Calculated properties

LiRh2Mg in Fm-3m by DFT (PBEsol) -> density of states within about 0.2 eV of the Fermi level 1.090 states/eV per atom, mean Fermi velocity 3.693 10⁵ m/s, shear modulus (Hill average) 29.92 GPa, Young's modulus (Hill average) 82.68 GPa, elastic constant C11 128.4 GPa, elastic constant C12 110.3 GPa